BeZnCd2Te4 (I-4, No. 82) was studied in HSE06+D3, where its cell volume (Z = 2) equals 454.6 Å³.
Within MACE-MPA-0 (machine-learned potential), In4Sb3P (P-43m, No. 215) is found to have a cell volume of 268.3 Å³, a number of formula units Z of 1 and a volume per atom of 33.54 Å³.
Al4NbC5 (I4/m) was studied in PBEsol, where its cell volume (20 atoms) equals 198.9 Å³.
Within SevenNet-0 (machine-learned potential), Cu2InSb (P-6m2, No. 187) is found to have a cell volume (Z = 1) of 77.33 Å³.